Calculated properties

r²SCAN+rVV10 shifted to the HSE06 gap gives BeIn2Cl4 (No. 121) an ideal solar conversion efficiency of a 0.5 micron thick PV cell without phonon-assisted absorption of 18.1 %.